Q: What does LDA give for SnHg3S4 in I-42m?
A: The unit cell volume is 426.0 Å³ and the number of formula units Z is 2.

Task: estimate the r2SCAN+rVV10 result for monoclinic Au<sub>2</sub>HgGeS<sub>2</sub>Se<sub>2</sub> in No. 5.
Answer: unit cell volume (Z = 2) 391.3 Å³

Task: estimate the r2SCAN result for rhombohedral yttrium zinc sulfide Y<sub>4</sub>ZnS<sub>3</sub> in No. 166.
Answer: unit cell volume (hexagonal axes, 24 atoms) 529.9 Å³

Task: estimate the MACE-MPA-0 (machine-learned potential) result for tetragonal calcium cadmium copper oxide Ca<sub>4</sub>Cd<sub>3</sub>CuO<sub>8</sub> in No. 139.
Answer: unit cell volume (Z = 2) 447.1 Å³

Q: What does SevenNet-l3i5 (machine-learned potential) give for trigonal ordered Hf<sub>0.25</sub>Ti<sub>0.75</sub>O<sub>2</sub> in No. 156?
A: The unit cell volume is 312.5 Å³ and the number of atoms in the cell is 12.

Task: estimate the HSE03 result for rhombohedral Ta-Mo compound Ta<sub>4</sub>Mo in No. 166.
Answer: unit cell volume (hexagonal axes, 15 atoms) 262.4 Å³

Task: estimate the r2SCAN result for monoclinic nickel platinum boride Ni<sub>8</sub>PtB<sub>2</sub> in No. 12.
Answer: unit cell volume (22 atoms) 225.3 Å³

Q: What does r2SCAN+U give for CaCrP2O7 in P-1?
A: The unit cell volume (Z = 2) is 268.6 Å³.

Task: estimate the r2SCAN+U result for triclinic zinc molybdenum oxide Zn<sub>7</sub>Mo<sub>6</sub>O<sub>24</sub> in No. 2.
Answer: unit cell volume (Z = 1) 510.2 Å³ and volume per atom 13.79 Å³

Q: What does r2SCAN give for orthorhombic lead zirconium titanium oxide Pb<sub>3</sub>ZrTi<sub>2</sub>O<sub>9</sub> in No. 25?
A: The unit cell volume (Z = 1) is 204.1 Å³.

Task: estimate the r2SCAN result for tetragonal Nb-W-Ni-Tl compound Nb<sub>4</sub>W<sub>2</sub>NiTl<sub>2</sub> in No. 139.
Answer: unit cell volume (18 atoms) 336.8 Å³

Q: What does PET-MAD-S 1.6 (machine-learned potential) give for tetragonal titanium molybdenum germanide Ti<sub>3</sub>MoGe<sub>2</sub> in No. 123?
A: The unit cell volume is 94.20 Å³ and the number of formula units Z is 1.

Q: What does PBE0 give for rhombohedral silver fulminate (AgNCO)?
A: The unit cell volume (hexagonal axes) is 1286 Å³, the number of formula units Z is 18 and the volume per atom is 17.86 Å³.

Task: estimate the PBE0 result for rhombohedral cesium thallium indium fluoride CsTl<sub>2</sub>InF<sub>6</sub> in No. 146.
Answer: unit cell volume (hexagonal axes, 30 atoms) 636.3 Å³

Q: What does r2SCAN give for orthorhombic strontium calcium titanium oxide SrCaTi<sub>2</sub>O<sub>6</sub> in No. 26?
A: The unit cell volume is 232.2 Å³, the number of atoms in the cell is 20 and the volume per atom is 11.61 Å³.

Q: What does PBEsol give for tetragonal Cd<sub>4</sub>SSe<sub>2</sub>Te in No. 115?
A: The unit cell volume is 228.9 Å³, the number of formula units Z is 1 and the volume per atom is 28.62 Å³.

Task: estimate the HSE06 result for tetragonal ZrOS in P4/nmm.
Answer: unit cell volume 81.36 Å³, number of atoms in the cell 6 and volume per atom 13.56 Å³

Q: What does PBEsol give for cubic Ru-Ir compound RuIr<sub>3</sub> in No. 221?
A: The unit cell volume is 55.41 Å³, the number of formula units Z is 1 and the volume per atom is 13.85 Å³.

Q: What does r2SCAN give for tetragonal ordered Hf<sub>0.5</sub>Zr<sub>0.5</sub>C in No. 123?
A: The unit cell volume (4 atoms) is 51.03 Å³ and the volume per atom is 12.76 Å³.

Task: estimate the r2SCAN result for cubic Ti-Ru-Al compound Ti<sub>2</sub>RuAl in No. 225.
Answer: unit cell volume (16 atoms) 242.1 Å³

Task: estimate the r2SCAN result for InCsI2 in P-3m1, trigonal.
Answer: unit cell volume (4 atoms) 201.6 Å³

Q: What does PBEsol give for trigonal indium tin bismuth antimonide In<sub>4</sub>Sn<sub>4</sub>Bi<sub>3</sub>Sb in No. 156?
A: The unit cell volume (12 atoms) is 349.5 Å³.

Task: estimate the r2SCAN+rVV10 result for monoclinic cesium thorium telluride Cs<sub>2</sub>ThTe<sub>3</sub> in No. 12.
Answer: unit cell volume (Z = 4) 1079 Å³ and volume per atom 44.96 Å³

Q: What does HSE06 give for orthorhombic CdHgSeTe in No. 26?
A: The unit cell volume is 257.8 Å³ and the number of formula units Z is 2.

Task: estimate the MACE-MPA-0 (machine-learned potential) result for monoclinic ordered Nb<sub>0.25</sub>Ta<sub>0.75</sub>O<sub>2</sub> in No. 12.
Answer: unit cell volume 289.4 Å³ and number of atoms in the cell 24

Q: What does r2SCAN give for hexagonal Ca-Mg-Y compound CaMg<sub>6</sub>Y<sub>2</sub> in No. 191?
A: The unit cell volume is 245.4 Å³ and the number of formula units Z is 1.

Task: estimate the r2SCAN result for orthorhombic Zr-Rh-In compound Zr<sub>11</sub>Rh<sub>4</sub>In<sub>9</sub> in No. 65.
Answer: unit cell volume (Z = 2) 997.0 Å³ and volume per atom 20.77 Å³

Q: What does r2SCAN give for cubic Ag<sub>2</sub>Se (silver selenide) in No. 225?
A: The unit cell volume is 261.1 Å³, the number of atoms in the cell is 12 and the volume per atom is 21.76 Å³.

Task: estimate the PET-OMat-S (machine-learned potential) result for orthorhombic Mo-Ru-Rh-Co compound MoRuRhCo in No. 25.
Answer: unit cell volume 107.5 Å³, number of formula units Z 2 and volume per atom 13.44 Å³

Task: estimate the r2SCAN+U result for monoclinic Co<sub>35</sub>BO<sub>36</sub> in No. 6.
Answer: unit cell volume (72 atoms) 844.6 Å³

Q: What does WC give for AlSb (aluminum antimonide)?
A: The unit cell volume is 237.2 Å³ and the number of atoms in the cell is 8.

Q: What does PBEsol give for monoclinic Li<sub>2</sub>BaCaSbAs in No. 12 (remark: doubtful: it relaxed to a cell whose proportions differ from the given one's by over 8%)?
A: The unit cell volume is 596.8 Å³ and the number of formula units Z is 4.